Calculated properties

With r2SCAN+rVV10, we obtain for HoCl2F (space group Immm, No. 71) (remark: 4f levels left out) an energy above hull of 54 meV/atom and a density of 4.40 g/cm³.

With r2SCAN+rVV10, we obtain for Cs2SiTe2S (space group C2/m, No. 12) an energy above hull of 0.0 meV/atom, a cohesive energy of 3.42 eV/atom, a density of 3.96 g/cm³ and a formation energy with spin-orbit coupling of -1.011 eV/atom.

Calculations on Ti2VO5(OH) (space group P21/c, No. 14) with r2SCAN+U yield an energy above hull of 12 meV/atom and a density of 4.15 g/cm³.

With r2SCAN+U, we obtain for TlAgPuBr5 (space group C2/c, No. 15) an energy above hull of 44 meV/atom and a density of 5.55 g/cm³.

With r²SCAN, we obtain for NaAgTcF6 (space group P-31c) an energy above hull of 13 meV/atom, a cohesive energy of 4.07 eV/atom and a density of 4.26 g/cm³.

Calculations on YIn(BO3)2 (space group R-3, No. 148) with r²SCAN yield an energy above hull of 15 meV/atom, a cohesive energy of 6.41 eV/atom and a density of 4.77 g/cm³.

With r²SCAN, we obtain for BaSrMgF6 (space group P-31c, No. 163) an energy above hull of 112 meV/atom, a cohesive energy of 5.18 eV/atom and a density of 3.81 g/cm³.

With r2SCAN+rVV10, we obtain for Tl3Ho2ScSe6 (space group C2/m, No. 12) (remark: 4f levels left out) an energy above hull of 4 meV/atom, a density of 7.41 g/cm³ and a formation energy with spin-orbit coupling of -1.519 eV/atom.

Calculations on CsNa2PuCl6 (space group R3, No. 146) with r2SCAN+rVV10 yield an energy above hull of 51 meV/atom, a cohesive energy of 3.77 eV/atom, a density of 3.62 g/cm³ and a formation energy with spin-orbit coupling of -2.297 eV/atom.

With r²SCAN, we obtain for BaB2Se4 (space group I4/m, No. 87) an energy above hull of 56 meV/atom, a cohesive energy of 4.32 eV/atom and a density of 4.68 g/cm³.

With r²SCAN, we obtain for cesium niobate (CsNbO3) (space group P-1, No. 2) an energy above hull of 0.0 meV/atom, a cohesive energy of 5.86 eV/atom and a density of 4.76 g/cm³.